Calculated properties

formula	symmetry	system	functional	calculated VBM–CBM gap [eV]
LaY3In2	Pmc21	(110) surface, 4.7 Å film	r2SCAN	0.0
SrAcNiO4	I4mm	-	HSE06	0.0
Mg32TeSe25S6	P3m1	-	HSE06	3.7
RaSr3Sn2	Pmc21	-	r2SCAN	0.4
SnPbSi2S6	P312	-	HISS	1.3
Zr2PdSb3	P-4m2	-1.5% biaxial strain in the (001) plane	LDA+SOC	0.0
hexagonal Mn-Co compound MnCo3	P6_3/mmc, no. 194	-	WC	0.0
PbFCl-type BaFI	-	-	WC	3.8
TlScO2	Pmmn	-	r²SCAN+rVV10	0.7
orthorhombic Ti3VRu2Si4 (titanium vanadium ruthenium silicide)	Amm2, no. 38	+1.5% uniaxial strain along [010]	PBEsol+DMFT	0.0
InNbO4	Cmmm	-	r²SCAN0	4.8
triclinic NiCr2O6 (nickel chromium oxide)	P-1, no. 2	-	HSE06	2.5